DFT results

Al₃RhIr₂Ru₃Ti₃ [Imm2, #44] / PBEsol / unit cell volume: 329.2 Å³ / number of atoms in the cell: 24
HfTiNbSi6 [Imm2] / PBEsol / unit cell volume: 265.2 Å³ / number of atoms in the cell: 18
ScYK₂O₄ [C2/m, #12] / r²SCAN / unit cell volume: 237.4 Å³ / number of formula units Z: 2 / volume per atom: 14.84 Å³
PbMnPtO6 [P-31c] / r²SCAN / unit cell volume (18 atoms): 206.1 Å³ / volume per atom: 11.45 Å³
In₂SeS [R3m, #160] / rev-vdW-DF2 / unit cell volume (hexagonal axes): 338.6 Å³ / number of formula units Z: 3
Mo₂Nb₂O₁₁ [R3̄m, #166] / HSE06+D3 / unit cell volume (hexagonal axes): 697.0 Å³ / number of formula units Z: 3
IrZnF₆ [R3̄, #148] / r²SCAN / unit cell volume (hexagonal axes, 24 atoms): 298.4 Å³
Ga₂In₅NSb₆ [R3m, #160] / r²SCAN / unit cell volume (hexagonal axes): 1282 Å³ / number of formula units Z: 3
ScYCs₂S₄ [P3̄m1, #164] / MS-PBEl / unit cell volume: 227.2 Å³ / number of formula units Z: 1 / volume per atom: 28.40 Å³
Si₅C₃ [P4̄3m, #215] / PBEsol / unit cell volume: 99.88 Å³ / number of formula units Z: 1
PdNb₈ [I4/mmm, #139] / MACE-MPA-0 (machine-learned potential) / unit cell volume: 321.4 Å³ / number of formula units Z: 2
Ti3NbGa2N2 [P3m1] / BEEF-vdW / unit cell volume (8 atoms): 107.5 Å³
Sr2ZrTiO6 [Fm-3m] / r²SCAN / unit cell volume (40 atoms): 523.2 Å³ / volume per atom: 13.08 Å³
ordered K₀.₅Li₀.₅F [I4̄2d, #122] / r²SCAN / unit cell volume: 220.8 Å³ / number of atoms in the cell: 16
ReMoTe₄ [P6̄m2, #187] / rev-vdW-DF2 / unit cell volume (Z = 1): 152.9 Å³ / volume per atom: 25.49 Å³
In₂CaC₂ [P2/m, #10] / PBEsol / unit cell volume: 88.14 Å³ / number of formula units Z: 1
potassium tetrachlorochromate(II) [Cmce, #64] / PBE / unit cell volume: 786.8 Å³ / number of formula units Z: 4
Si₂CGe [I4̄2d, #122] / PET-MAD-S 1.6+D3(BJ) (machine-learned potential) / unit cell volume: 235.0 Å³ / number of atoms in the cell: 16
Co₂Th [P6/mmm, #191] / r²SCAN / unit cell volume (3 atoms): 52.74 Å³
ordered In₀.₇₅Al₁.₂₅O₃ [Ia3̄d, #230] / HSE06 / unit cell volume: 1653 Å³ / number of atoms in the cell: 160
ZnCa₂O₂I₂ [C2/m, #12] / r²SCAN / unit cell volume (Z = 2): 326.2 Å³
Mg2GeSn [I4/mmm] / r²SCAN+D3(BJ) / unit cell volume (8 atoms): 164.9 Å³
FeScGe [Pnma, #62] / r²SCAN / unit cell volume: 195.6 Å³ / number of atoms in the cell: 12
4H-lead iodide [P6₃mc, #186] / rev-vdW-DF2 / unit cell volume (6 atoms): 254.9 Å³
lithium indium oxide [R3̄m, #166] / TM / unit cell volume (hexagonal axes, 12 atoms): 130.3 Å³
chromium phosphide [Pnma, #62] / r²SCAN+rVV10 / unit cell volume: 109.8 Å³ / number of atoms in the cell: 8 / volume per atom: 13.72 Å³
Na2ReO3 [P63/mcm] / r²SCAN / unit cell volume: 323.3 Å³ / number of atoms in the cell: 24
Nb₂EuKO₆ [Imm2, #44] / r²SCAN / unit cell volume: 258.0 Å³ / number of formula units Z: 2
NaInF4 [R-3m] / PBE / unit cell volume (hexagonal axes, 18 atoms): 244.0 Å³
SnTiZn₂O₆ [R3, #146] / PBE / unit cell volume (hexagonal axes, Z = 3): 336.7 Å³
SnMn₃O [P4̄m2, #115] / optB88-vdW / unit cell volume (5 atoms): 72.49 Å³ / volume per atom: 14.50 Å³
Ta₂NaRbO₆ [Fm3̄m, #225] / PBEsol / unit cell volume: 508.3 Å³ / number of atoms in the cell: 40 / volume per atom: 12.71 Å³